First-principles data

Formula, Symmetry, Theory, Result
rhombohedral AgBi2US6, R3, r2SCAN+rVV10 shifted to the HSE06 gap, refractive index for 589 nm light polarised normal to the c axis 3.44; refractive index nc at 589 nm 3.34
trigonal HgTiTeO6, P-31c, r2SCAN shifted to the HSE06 gap, refractive index for 589 nm light polarised normal to the c axis 2.27; refractive index nc at 589 nm 2.16
trigonal BiInWO6, P-31c, r2SCAN shifted to the HSE06 gap, refractive index for 589 nm light polarised normal to the c axis 2.53; refractive index nc at 589 nm 2.51
monoclinic Cs2NbCl4F2, C2/m, r2SCAN+rVV10 shifted to the HSE06 gap, index of refraction at 6° to the a-axis for a wavelength of 589 nm 1.65; RI at 589 nm (along b) 1.74; refractive index at 589 nm nearly normal to the ab plane 1.74
triclinic Sr2P4O12·6H2O, P-1, r2SCAN shifted to the HSE06 gap, "refractive index n for 589 nm light polarised nearly normal to the b–c plane 1.54; refractive index (589 nm, 7° from c) 1.54; refractive index at 589 nm for light polarized at 15° to b 1.56"
rhombohedral SrRhF6, R-3, r2SCAN shifted to the HSE06 gap, refractive index for 589 nm light polarised normal to the c axis 1.69; refractive index nc at 589 nm 1.76
monoclinic Ca5GaCl5, C2/m, r2SCAN+rVV10 shifted to the HSE06 gap, "refractive index n for 589 nm light polarised nearly normal to the b–c plane 2.41; RI at 589 nm (along b) 2.60; refractive index (589 nm, 8° from c) 2.71"
tetragonal antiperovskite Li2(OH)Cl, -, r2SCAN+rVV10 shifted to the HSE06 gap, refractive index for 589 nm light polarised normal to the c axis 1.63; refractive index nc at 589 nm 1.66